Simulation summary

## hexagonal yttrium disilicide, +3.6% [1$\bar{1}$00] uniaxial strain, lateral dimensions fixed
DFT-LDA results
min. optical phonon freq. at Γ (imag. as negative): 144.7 cm⁻¹

## orthorhombic MgSiN2 [Pna21], (100) surface
r2SCAN+rVV10 results
surface electron affinity χ from a semilocal functional: 0.97 eV
surface ionisation potential from a semi-local functional: 5.72 eV

## cubic yttrium(III) oxide, defect pair of hafnium substituting for yttrium and nitrogen substituting for oxygen
HSE results
(+/3+) thermodynamic transition level above the valence band edge: 1.43 eV
(+/3+) thermodynamic transition level below the conduction band edge: 4.23 eV
(0/+) thermodynamic transition level above the valence band edge: 2.05 eV
(0/+) thermodynamic transition level below the conduction band edge: 3.61 eV
(−/0) thermodynamic transition level above the valence band edge: 5.44 eV
(−/0) thermodynamic transition level below the conduction band edge: 0.22 eV

## RbK2TlBr4 [P2/m]
r2SCAN+rVV10 results
44 component of the elastic stiffness tensor in Voigt notation: 15.0 GPa
55 component of the elastic stiffness tensor in Voigt notation: 15.1 GPa
66 component of the elastic stiffness tensor in Voigt notation: 9.2 GPa
15 component of the elastic stiffness tensor in Voigt notation: -7.9 GPa
25 component of the elastic stiffness tensor in Voigt notation: 7.9 GPa
35 component of the elastic stiffness tensor in Voigt notation: 0.0 GPa

## CaLaPTe [R3m]
GGA-PBEsol results
elastic constant C$_{13}$: 37.62 GPa
elastic constant C$_{33}$: 83.01 GPa
elastic constant C$_{44}$: 40.06 GPa
Poisson's ratio from the Hill-averaged bulk and shear moduli: 0.251
isotropic aggregate V$_{P}$: 4.500 km s⁻¹
polycrystalline shear wave velocity: 2.594 km s⁻¹

## Sr2RhAu [P21/m]
r²SCAN results
average interband dielectric loss factor ε″ over the 800–2500 nm band: 26

## CuMn$_{2}$Br$_{5}$ [Cm]
r2SCAN+U+rVV10 results
energy above the convex hull: 148 meV per atom
volumetric mass density: 3.79 g/cc

## C10H10Cl6N2Pt [Ibam]
r2SCAN+rVV10 results
nitrogen 2p occupation number per atom: 3.3
N 2p-band center vs. VBM (occupied states): -7.06 eV
hydrogen 1s occupation number per atom: 0.6
H 1s-band center vs. VBM (occupied states): -6.45 eV
platinum 5d occupation number per atom: 8.0
Pt 5d-band center vs. VBM (occupied states): -3.28 eV